Computed values

compound & space group & system & functional & remark & result & measured \\
\hline
TlNiRu2O8 & C2/m & - & HSE & - & calculated band gap 0.00 eV & - \\
CdTe & P42/mnm & - & HSE & - & calculated least direct gap 1.69 eV & CdTe (F-43m): band gap 1.45 eV (298 K) \\
tetragonal Pt$_4$Pd$_4$Bi & I4/mmm, #139 & (110) surface plane, thickness t = 12.0 Å & r²SCAN & - & surface energy 1.92 J/m² & - \\
triclinic C$_{22}$H$_{34}$Al$_2$N$_2$ & P$\bar{1}$, #2 & - & r²SCAN+rVV10 & - & energy above hull 208 meV/atom; cohesive energy 4.52 eV/atom; density 1.15 g/cm³ & - \\
monoclinic CaBi$_2$O$_4$ & C2/m, #12 & La at the Ca position (La$_{\mathrm{Ca}}$), growth conditions most conducive to defect formation & r²SCAN with HSE06 band edges & - & formation energy with Fermi level at valence band top (charge +1) -1.35 eV; formation energy with Fermi level at valence band top (charge 0) 1.54 eV; formation energy with Fermi level at valence band top (charge -1) 5.02 eV & - \\
tetragonal BaYCo$_4$P$_4$ & P4/mmm, #123 & - & r²SCAN & - & bulk modulus 105 GPa & - \\
monoclinic Y$_2$ScAu$_6$ & C2/m, #12 & - & r²SCAN & - & calculated band gap with spin-orbit coupling 0.00 eV & - \\
tetragonal Ag$_3$InAl$_2$Se$_6$ & I$\bar{4}$, #82 & - & GGA-PBEsol & - & formation energy -0.50 eV per atom & - \\
monoclinic Rh$_2$GaAl$_8$ & C2/m, #12 & - & r²SCAN & - & interband ε2 (3 eV) 24; interband ε2 (5 eV) 8.6 & - \\
Heusler Pd2MnAl & Fm-3m & - & r²SCAN & metallic, and in good metals electrons carry most of the heat & bulk over shear modulus 3.86; longitudinal sound speed 4.97 km/s; transverse sound speed 2.18 km/s; mean sound speed 2.46 km/s; Debye temperature 301 K; minimum lattice thermal conductivity 0.87 W/(m K) & - \\
C24H24CuN6O8S2 & P-1 & - & r²SCAN+rVV10 & - & elastic constant (C45) -5.5 GPa; elastic constant (C46) -1.7 GPa; elastic constant (C56) 3.3 GPa & - \\
tetragonal Pd$_6$AuBi & P4/mmm, #123 & - & r²SCAN & - & resistivity times mean free path along worst axis 14.4 ×10⁻¹⁶ Ω m² & - \\
rhombohedral In$_3$Al$_2$P$_4$Sb & R3m, #160 & ε$_{biax}$ = +1.5% in the (0001) plane & PET-OMAD-S (machine-learned potential) & without LO-TO splitting & highest zone-center phonon 427 cm⁻¹ & - \\
hexagonal Zr(10$\bar{1}$0) on orthorhombic YCrO$_3$(110) & - & - & r²SCAN+rVV10 & this method failed a lab check: work of separation & work of separation 3.38 J/m² & - \\
NiPd3S4 & P42/m & holes & r²SCAN + SOC & The undoped crystal's own electrons and holes change the coefficient by 10 μV/K or more up to 10¹⁸ per cm³ at 300 K, up to 10²⁰ at 600 K and up to 10²¹ at 900 K, and the second set's often at heavier doping and lower temperature too. Those values, of which some even have their sign reversed, hang on the gap, and on giving electrons and holes the same relaxation time. r2SCAN usually makes a gap too narrow. HSE06 gives these bands a gap of 1.06 eV & Seebeck coefficient at 300 K (doping 1e+18 per cm³) 477 μV/K; Seebeck coefficient at 300 K (doping 1e+19 per cm³) 397 μV/K; Seebeck coefficient at 300 K (doping 1e+20 per cm³) 224 μV/K; Seebeck coefficient at 300 K (doping 1e+21 per cm³) 115 μV/K & - \\
monoclinic Ir$_2$Ag$_3$Cu$_2$ & C2/m, #12 & cell parameters taken from Co$_2$Ag$_3$Cu$_2$ & r²SCAN & - & density of states within about 0.2 eV of the Fermi level 0.810 states/eV per atom & - \\